At the Boltzmann equation in PET-MAD, on a structure that the potential relaxed and DFT didn't level, BaLa2Sc2O7 (space group P4_2/mnm) (temperature: 300) shows a share of the lattice thermal conductivity that is tunnelling between modes at 300 K by the Boltzmann equation in a learned potential of 25.49 %, a share of the heat-carrying phonons' scattering that is by four-phonon collisions at 300 K by the Boltzmann equation in a learned potential of 3.6 %, a free path beyond which half of the heat is carried at 300 K by the Boltzmann equation in a learned potential of 24.9 nm, a lattice thermal conductivity along a at 300 K by the Boltzmann equation in a learned potential of 3.05 W/(m K), a lattice thermal conductivity along b at 300 K by the Boltzmann equation in a learned potential of 3.05 W/(m K) and a lattice thermal conductivity along c at 300 K by the Boltzmann equation in a learned potential of 3.21 W/(m K).